Calculated properties

Formula & Symmetry & Method & Remark & Result \\
\hline
BaSr2Ga3 & P-1 & WC & - & unit-cell volume (12 atoms) 406.4 Å³; volume per atom 33.87 Å³ \\
NbSSe & P3m1 & PBE+D3(BJ) & - & unit-cell volume 239.7 Å³; number of atoms in the cell 12 \\
IrNiSi & F-43m & GGA-PBE & - & cell volume 171.0 Å³; number of atoms in the cell 12; volume per atom 14.25 Å³ \\
SrThV2O8 & Pc & r²SCAN & - & conventional cell volume 333.4 Å³; number of formula units Z 2 \\
TaVO4 & Pnc2 & r2SCAN+rVV10 & - & volume of the unit cell 130.2 Å³; number of atoms in the cell 12 \\
SnC3O8 & C2 & SevenNet-l3i5+D3(BJ) (machine-learned potential) & - & cell volume 232.9 Å³; number of formula units Z 2 \\
CrPd3 & R-3m & GGA-PBE & not the ground state & volume of the unit cell (hexagonal axes, 12 atoms) 173.5 Å³ \\
PbGeO2 & Cm & LDA & - & conventional cell volume 258.4 Å³; number of formula units Z 4; volume per atom 16.15 Å³ \\